We ran r2SCAN on H5LiMgNa2 (Cmc2_1) and found that its mean electron effective mass is 0.88 m_e.